Simulation summary

At the r²SCAN+rVV10 level, Fe2Ga2S5 (space group P-3m1) shows an interlayer sliding barrier of 1.45 meV Å⁻² and a sliding barrier ΔE_slide (larger value if there are two inequivalent gaps) of 1.45 meV Å⁻².

At the vdW-DF3-opt2 level, B2S3 (space group Cm) shows an interlayer sliding barrier of 1.63 meV Å⁻² and a sliding barrier ΔE_slide (larger value if there are two inequivalent gaps) of 1.63 meV Å⁻².

According to r²SCAN+rVV10, Bi2S3 (space group P-3c1) has an interlayer sliding barrier of 0.58 meV Å⁻² and a sliding barrier ΔE_slide (larger value if there are two inequivalent gaps) of 0.58 meV Å⁻².

According to r2SCAN, monoclinic SiAs (space group C2/m) has an interlayer sliding barrier of 0.58 meV Å⁻² and a sliding barrier ΔE_slide (larger value if there are two inequivalent gaps) of 0.58 meV Å⁻².

At the r²SCAN+rVV10 level, MgSbTe2I (space group R-3m) shows an interlayer sliding barrier of 1.04 meV Å⁻² and a sliding barrier ΔE_slide (larger value if there are two inequivalent gaps) of 2.06 meV Å⁻².

According to r²SCAN+rVV10, Al2S3 (space group P-3m1) has an interlayer sliding barrier of 1.53 meV Å⁻².

According to r²SCAN+rVV10, Mg2Ga2SeS4 (space group P-3m1) has an interlayer sliding barrier of 1.71 meV Å⁻² and a sliding barrier ΔE_slide (larger value if there are two inequivalent gaps) of 1.71 meV Å⁻².

According to r²SCAN+D4, LiBiSeI2 (space group P3c1) has an interlayer sliding barrier of 0.89 meV Å⁻².

At the optB86b-vdW level, PbTe3 (space group P21/m) shows an interlayer sliding barrier of 25.01 meV Å⁻² and a sliding barrier ΔE_slide (larger value if there are two inequivalent gaps) of 25.01 meV Å⁻².

At the vdW-DF3-opt2 level, SnTe2 (space group P-3m1) shows an interlayer sliding barrier of 8.19 meV Å⁻² and a sliding barrier ΔE_slide (larger value if there are two inequivalent gaps) of 8.19 meV Å⁻².

According to r²SCAN+rVV10, MnGeI4 (space group C2/m) has an interlayer sliding barrier of 1.12 meV Å⁻² and a sliding barrier ΔE_slide (larger value if there are two inequivalent gaps) of 1.12 meV Å⁻².